hexagonal LaHg$_{2}$ in P6/mmm was studied in r²SCAN, where its unit cell volume (3 atoms) equals 79.62 Å³. Within LDA, TaNbRh4Al6 in I4/mmm is found to have a unit cell volume of 335.0 Å³, a number of atoms in the cell of 24 and a volume per atom of 13.96 Å³. monoclinic Lu$_{4}$Te$_{5}$S in Pm was studied in GGA-PBEsol, where its unit cell volume equals 306.8 Å³ and its number of formula units Z equals 1. Within LC-ωPBE, Cs2NaLiMn2Te4 in C222 (remark: not the ground state) is found to have a unit cell volume of 677.1 Å³ and a number of formula units Z of 2. Within LDA, tetragonal Cu$_{4}$NiCd in P4/mmm is found to have a unit cell volume (6 atoms) of 71.93 Å³. Within PET-OMat-S (machine-learned potential), tetragonal Mg$_{5}$Au$_{3}$ in I4/mcm is found to have a unit cell volume (Z = 4) of 615.6 Å³. tetragonal ordered Sn$_{0.6}$Si$_{0.4}$ in I4$_{1}$/amd was studied in r²SCAN, where its unit cell volume (20 atoms) equals 571.2 Å³. Within HISS, tetragonal V$_{2}$Mn in I4/mmm is found to have a unit cell volume of 71.20 Å³ and a number of atoms in the cell of 6. AlN in Fm-3m was studied in PET-OMAD-S (machine-learned potential), where its unit cell volume (Z = 4) equals 66.28 Å³. Within PET-OMAD-S (machine-learned potential), NaC9H7O7 in P-1 is found to have a unit cell volume (48 atoms) of 488.8 Å³. Within r²SCAN, Ca2NiO4 in I4/mmm is found to have a unit cell volume of 157.8 Å³ and a number of atoms in the cell of 14. Within rev-vdW-DF2, orthorhombic Li$_{2}$B in Cmcm is found to have a unit cell volume of 319.0 Å³ and a number of atoms in the cell of 24.